At the r²SCAN level, Sc4HfZn5 (P4/mmm) shows a mean Bader charge (Sc) of 1.45 e, a mean Bader charge (Hf) of 1.07 e and a mean Bader charge (Zn) of -1.37 e.
At the r²SCAN level, Sr7Hf(BO3)6 (R-3, No. 148) shows a mean Bader charge (Sr) of 1.66 e, a mean Bader charge (Hf) of 2.74 e, a mean Bader charge (B) of 2.40 e and a mean Bader charge (O) of -1.60 e.
According to r²SCAN, TaFeRh2 (P4/mmm, No. 123) has a mean Bader charge (Ta) of 1.43 e, a mean Bader charge (Fe) of 0.30 e and a mean Bader charge (Rh) of -0.87 e.
At the r²SCAN level, CaCuN (P42/mmc, No. 131) shows a mean Bader charge (Ca) of 1.44 e, a mean Bader charge (Cu) of 0.22 e and a mean Bader charge (N) of -1.66 e.
At the r²SCAN level, Bi3In4S10 (P-1) shows a mean Bader charge (Bi) of 1.25 e, a mean Bader charge (In) of 1.44 e and a mean Bader charge (S) of -0.95 e.
According to r²SCAN, Ru2NbIn (P4/mmm, No. 123) has a mean Bader charge (Ru) of -0.91 e, a mean Bader charge (Nb) of 1.35 e and a mean Bader charge (In) of 0.46 e.
According to r²SCAN, Ba2Pd4ZnAs3 (P-4m2, No. 115) has a mean Bader charge (Ba) of 1.28 e, a mean Bader charge (Pd) of -0.41 e, a mean Bader charge (Zn) of 0.32 e and a mean Bader charge (As) of -0.42 e.
According to r2SCAN+rVV10, orthorhombic GeSe has a mean Bader charge (Ge) of 0.68 e and a mean Bader charge (Se) of -0.68 e.
According to r²SCAN, LaCuGa2Al4 (P4/mmm, No. 123) has a mean Bader charge (La) of 1.40 e, a mean Bader charge (Cu) of -2.50 e, a mean Bader charge (Ga) of -1.84 e and a mean Bader charge (Al) of 1.20 e.
At the r2SCAN+rVV10 level, MgP4O6Cl10 (P-1, No. 2) shows a mean Bader charge (Mg) of 1.80 e, a mean Bader charge (P) of 3.36 e, a mean Bader charge (O) of -1.53 e and a mean Bader charge (Cl) of -0.61 e.
According to r2SCAN+rVV10, K2SrGeCl6 (R3, No. 146) has a mean Bader charge (K) of 0.87 e, a mean Bader charge (Sr) of 1.61 e, a mean Bader charge (Ge) of 1.22 e and a mean Bader charge (Cl) of -0.76 e.
At the r²SCAN level, Ca8IrPt2 (Cm, No. 8) shows a mean Bader charge (Ca) of 1.13 e, a mean Bader charge (Ir) of -3.12 e and a mean Bader charge (Pt) of -2.94 e.